First-principles data

We ran r2SCAN with HSE06 band edges on TaCo3/6H-SiC(0001) (remark: this method failed its lab check) and found that its n-SBH is 1.45 eV and its p-SBH is 1.46 eV. We ran r²SCAN on Mg2Cu4Al3 (space group Cmce) and found that its C_abs/V of a small sphere in water (400–700 nm) is 14 μm²/μm³ and its C_abs/V of a small sphere in water (700–1350 nm) is 3.0 μm²/μm³. We ran PET-OMat-S (machine-learned potential) on Ca2CdSe6Zn3 (space group #156) (remark: without LO-TO splitting) and found that its maximum zone-center phonon frequency (no LO-TO splitting) is 268 cm⁻¹. When C2GeMg3Ni9 (space group #164) is calculated with r²SCAN, the electron occupation of the 3d subshell per nickel atom is 8.9, the nickel 3d band centre (filled states only, Fermi level at zero) is -2.05 eV, the electron occupation of the 4s subshell per germanium atom is 1.5, the germanium 4s band centre (filled states only, Fermi level at zero) is -9.93 eV, the electron occupation of the 4p subshell per germanium atom is 3.6 and the germanium 4p band centre (filled states only, Fermi level at zero) is -4.20 eV. When Ba2RuC18H18Cl6 (space group #2) is calculated with r2SCAN+rVV10, the formation energy from the elements is -0.50 eV atom⁻¹. When Ti5Mo3 (space group Pmm2) is calculated with r²SCAN, the shortest Ti–Mo bond length is 2.67 angstrom and the closest Mo–Mo contact distance is 2.70 angstrom. When CdMg3Se6Zn2 (space group #1) is calculated with PBEsol, the Hill-averaged shear modulus G_H is 18.36 GPa, the polycrystalline Young's modulus (Hill) is 49.40 GPa, the highest Γ-point phonon frequency of the simulation cell is 292.8 cm⁻¹, the mixing energy relative to Mg2ZnSe3 and Cd2ZnSe3 in the Cc structure is 0.068 meV atom⁻¹, the Poisson's ratio (Voigt–Reuss–Hill average) is 0.345 and the longitudinal wave speed c_L in a polycrystal is 4.228 km s⁻¹. We ran r2SCAN+rVV10 with HSE06 band edges on Mg(Sc) in Sb3ScTe6 (space group #166) and found that its (-1/0) charge transition level above the VBM is 0.00 eV and its (-1/0) charge transition level below the CBM is 0.98 eV. When the (11-20) surface of WMo6 (space group R-3m) is calculated with r2SCAN+D4, the WF is 4.56 eV. When Al2C2Nb (space group #166) is calculated with r²SCAN, the lowest zone-center optical phonon frequency (negative if imaginary) is 198.9 cm⁻¹. We ran r²SCAN on Cu2MgPd (space group #123) and found that its mean Bader basin volume V_Bader of Mg is 5.2 Å^3, its mean Bader basin volume V_Bader of Pd is 19.9 Å^3 and its mean Bader basin volume V_Bader of Cu is 14.6 Å^3. When Y6NiSb2 (space group P-62m) is calculated with r2SCAN+rVV10, the elastic stiffness C11 is 117 GPa, the elastic stiffness C12 is 42.7 GPa, the elastic stiffness C13 is 43.5 GPa, the elastic stiffness C33 is 102 GPa and the elastic stiffness C44 is 48.2 GPa.